Computed values

Crystal	Symmetry	System	experiment	Theory	Computed energy band gap [eV]
In2O3	Ima2	-	In2O3 (cubic, Ia-3): band gap = 2.8 eV	GW (G0W0@r2SCAN)	2.00
C12H8N6O2S2	P-1	-	-	hybrid DFT (HSE06)	1.43
orthorhombic AlPd$_{2}$Mg$_{2}$	#71	-	-	vdW-DF-C09	0.00
triclinic GaAg$_{2}$BaF$_{8}$	#2	-	-	DFT (r2SCAN)	0.32
C6H11NO5	P1	at 2 GPa	-	DD-PBE0	8.71
Ca2La2Rh	P4/mmm	-	-	DFT (r2SCAN)	0.00
triclinic C$_{14}$H$_{30}$N$_{8}$O$_{4}$Pt	#2	-	-	hybrid DFT (HSE06)	3.55
cubic Sn$_{3}$Mg$_{8}$Ge	#221	-	-	hybrid DFT (HSE06)	0.36
LiGeSbTe3	P21/m	-	-	hybrid DFT (HSE06)	0.97
orthorhombic AlTi$_{5}$ZrP$_{2}$	#38	-	-	DFT-PBEsol	0.00
monoclinic InNi$_{2}$Sc$_{8}$	#12	-	-	DFT (r2SCAN)	0.00
trigonal BiCd$_{2}$BaSb	#156	-	-	r2SCAN+rVV10	0.00